DFT results

| Formula | Method | Remark | Energy of formation (E_form) [eV per atom] |
|---|---|---|---|
| a-Si-Sc-O-N (cation ratio Si:Sc = 79:21, N/(N+O) = 0.28) | r²SCAN | a learned potential made the glass | -2.465 |